First-principles data

When TiPt14Cu (P4/mmm) is calculated with DFT-r2SCAN, the unit cell volume is 240.3 Å³ and the number of formula units Z is 1.
We ran DFT-PBEsol on Y3WHf3N8 (R-3m, no. 166) and found that its unit cell volume (hexagonal axes, 45 atoms) is 578.3 Å³ and its volume per atom is 12.85 Å³.
We ran DFT-r2SCAN on AuBe2 (Fd-3m, no. 227) and found that its unit cell volume (24 atoms) is 262.8 Å³.
We ran DFT-r2SCAN on Ba3Al12S20 (Pm, no. 6) and found that its unit cell volume is 1626 Å³ and its number of atoms in the cell is 70.
We ran r²SCAN+rVV10 on RbCu2NbSe2S2 (Ama2, no. 40) and found that its unit cell volume is 788.8 Å³, its number of formula units Z is 4 and its volume per atom is 24.65 Å³.
We ran DFT-PBE on κ-Fe3AlC and found that its unit cell volume is 52.87 Å³ and its number of atoms in the cell is 5.
We ran DFT-r2SCAN on rock-salt ScN (Fm-3m) and found that its unit cell volume is 91.01 Å³ and its number of atoms in the cell is 8.
When BeHgCdO3 (Imm2, no. 44) is calculated with DFT-HSE06, the unit cell volume (12 atoms) is 151.1 Å³ and the volume per atom is 12.59 Å³.
When Sc2MnIr3Si4 (P-4m2) is calculated with DFT-r2SCAN, the unit cell volume (10 atoms) is 157.1 Å³.
We ran LAK on B2AsP (P-4m2, no. 115) and found that its unit cell volume (Z = 1) is 51.59 Å³.
When AlVO4 (I-4, no. 82) is calculated with DFT-r2SCAN, the unit cell volume is 244.2 Å³ and the number of atoms in the cell is 12.
We ran r²SCAN+rVV10 on Ba2(ClO2)4·7H2O (C2/c, no. 15) and found that its unit cell volume is 1527 Å³, its number of atoms in the cell is 140 and its volume per atom is 10.91 Å³.
When ThIBr3 (C2/m, no. 12) is calculated with HSE06+D3, the unit cell volume is 660.4 Å³, the number of formula units Z is 4 and the volume per atom is 33.02 Å³.
We ran WC on hexagonal close-packed Ti and found that its unit cell volume (2 atoms) is 33.62 Å³ and its volume per atom is 16.81 Å³.
When Ca6Pb5 (Ibam, no. 72) is calculated with r²SCAN+rVV10, the unit cell volume is 1372 Å³ and the number of formula units Z is 4.
When Au2BiGaO4 (P-3m1) is calculated with DFT-r2SCAN, the unit cell volume is 118.0 Å³, the number of formula units Z is 1 and the volume per atom is 14.74 Å³.
We ran PET-MAD-S 1.6+D3(BJ) (machine-learned potential) on Al2S2Se (C2/m, no. 12) and found that its unit cell volume is 419.9 Å³, its number of atoms in the cell is 20 and its volume per atom is 21.00 Å³.
When TcSeS (F-43m, no. 216) is calculated with DFT-r2SCAN, the unit cell volume is 910.6 Å³ and the number of formula units Z is 16.
When Rb3(OH)3·2H2O (Pm, no. 6) is calculated with DFT-r2SCAN, the unit cell volume (Z = 1) is 189.8 Å³.
When Mg5NiIn (P4/mmm) is calculated with DFT-r2SCAN, the unit cell volume is 141.8 Å³ and the number of formula units Z is 1.
We ran r²SCAN+U on CaNiRhO4 (C2/c, no. 15) and found that its unit cell volume is 321.7 Å³ and its number of atoms in the cell is 28.
When TaTiC2 (P4/mmm, no. 123) is calculated with DFT-PBEsol, the unit cell volume (Z = 1) is 41.94 Å³.
We ran DFT-PBEsol on Co2Pt5NiSi8 (Cm, no. 8) and found that its unit cell volume is 434.7 Å³ and its number of atoms in the cell is 32.
When CsKTi2O12I2 (C2, no. 5) is calculated with DFT-PBEsol, the unit cell volume is 594.1 Å³ and the number of formula units Z is 2.
We ran DFT-r2SCAN on PbMn2STe2 (Imm2, no. 44) (remark: not the ground state) and found that its unit cell volume (Z = 2) is 392.6 Å³ and its volume per atom is 32.71 Å³.
When Ag4Ni4Bi (I4/mmm, no. 139) is calculated with DFT-HSE06 (remark: doubtful), the unit cell volume is 299.7 Å³ and the number of formula units Z is 2.
We ran r²SCAN+rVV10 on Zn3CoTe4O12 (P-1, no. 2) and found that its unit cell volume is 239.2 Å³ and its number of atoms in the cell is 20.
When Zr4Ga3Al (Pmm2, no. 25) is calculated with PET-OMat-S (machine-learned potential), the unit cell volume is 157.0 Å³ and the number of atoms in the cell is 8.
We ran DFT-r2SCAN on Nb2O5 (P212121, no. 19) and found that its unit cell volume (Z = 4) is 409.4 Å³.
When K2Na3La3O7 (R3m) is calculated with DFT-r2SCAN, the unit cell volume (hexagonal axes) is 772.7 Å³ and the number of formula units Z is 3.
We ran DFT-r2SCAN on α-B2O3 (P3121, no. 152) and found that its unit cell volume (15 atoms) is 137.4 Å³.
When NaLiZnSe2 (P3m1) is calculated with DFT-r2SCAN, the unit cell volume is 104.2 Å³, the number of atoms in the cell is 5 and the volume per atom is 20.84 Å³.